Formula, System, Theory, AMSET thermopower at room temperature for 10¹⁹ cm⁻³ hole doping [μV/K], Maximum p-type power factor at room temperature from AMSET [μW/(cm K²)], Doping-optimised p-type AMSET power factor along the most favourable axis at room temperature [μW/(cm K²)], AMSET peak σS² along the most favorable axis divided by σS² along the least favorable axis at equal p-type doping and 300 K, Peak p-type ZT at room temperature with an assumed lattice thermal conductivity
WZ AlAs, "temperature: 300, bands: hse06, carriers: holes, doping: 19", "AMSET (r2SCAN's bands fitted to HSE06's, without spin-orbit coupling)", 322, 23.6, 25.4, 1.1, 0.47